DFT (PBEsol) run on VWMoSi6 in Fmm2, no. 42 finished: cell volume V = 471.4 Å³, number of atoms in the cell = 36, volume per atom = 13.09 Å³
r2SCAN meta-GGA run on YAlSi2O7 in C2 finished: cell volume V (22 atoms) = 240.2 Å³, volume per atom = 10.92 Å³
r2SCAN+rVV10 run on LiAlHO in Cm finished: cell volume V (Z = 36) = 1312 Å³
r2SCAN meta-GGA run on Sr2CmTaO6 in P21 finished: cell volume V (20 atoms) = 293.2 Å³